Simulation summary

Crystal  Symmetry  Functional  Result
PaMn4HgS8  R3m  r2SCAN  product of resistivity and electron mean free path along the least favourable axis 194 ×10⁻¹⁶ Ω m²; current spin polarization 100 %
SnIrLa2  Cmcm  r2SCAN  product of resistivity and electron mean free path along the least favourable axis 47.2 ×10⁻¹⁶ Ω m²
DyPt2Si  Pnma  r2SCAN  product of resistivity and electron mean free path along the least favourable axis 36.2 ×10⁻¹⁶ Ω m²
Ca2AuGa5  Cmcm  r2SCAN  product of resistivity and electron mean free path along the least favourable axis 35.4 ×10⁻¹⁶ Ω m²
Zn4Ag3  I4/mmm  r2SCAN  product of resistivity and electron mean free path along the least favourable axis 9.37 ×10⁻¹⁶ Ω m²
GaAuAg2  Pnma  r2SCAN  product of resistivity and electron mean free path along the least favourable axis 18.2 ×10⁻¹⁶ Ω m²
FeGe2  I4/mcm  r2SCAN  product of resistivity and electron mean free path along the least favourable axis 47.4 ×10⁻¹⁶ Ω m²
NpCu2I6  C2/m  r²SCAN+U+rVV10  product of resistivity and electron mean free path along the least favourable axis 583 ×10⁻¹⁶ Ω m²; current spin polarization 87 %